compound & space group & functional & result \\
\hline
Cu2Se4ZnZr & I-42m & PET-MAD-S 1.6 (machine-learned potential) & unit cell volume 368.3 Å³; number of atoms in the cell 16 \\
Al2As3Ga & Cmc2_1 & LDA & cell volume V 536.6 Å³; number of atoms in the cell 24 \\
GeTi & Pnma & r2SCAN+rVV10 & volume of the conventional unit cell (8 atoms) 126.5 Å³ \\
BeCd3TeSe3 & R3m & r2SCAN & unit cell volume (hexagonal axes) 647.7 Å³; number of formula units Z 3; volume per atom 26.99 Å³ \\
CeO5Rh2 & Pnma & r2SCAN & unit-cell volume (32 atoms) 363.5 Å³ \\
4H-I2Pb & P6_3mc & optB86b-vdW & unit cell volume (6 atoms) 253.6 Å³ \\
AsB2NaO6 & R-3 & r2SCAN & unit cell volume (hexagonal axes) 291.6 Å³; number of atoms in the cell 30; volume per atom 9.720 Å³ \\
BaMoO3 & P4/mmm & r2SCAN+U & unit-cell volume (Z = 2) 136.1 Å³ \\
Sr8ZnBi5 & I-4 & r2SCAN+rVV10 & unit cell volume 1031 Å³; number of atoms in the cell 28 \\
BaO4Sr3 & Cmmm & PBEsol & unit cell volume 285.6 Å³; number of atoms in the cell 16 \\
Cd2Al2Te5 & P-3m1 & r2SCAN+D4 & unit cell volume 291.5 Å³; number of atoms in the cell 9 \\
Sn2Zn3Te5 & I-4m2 & r2SCAN & unit cell volume 690.6 Å³; number of formula units Z 2 \\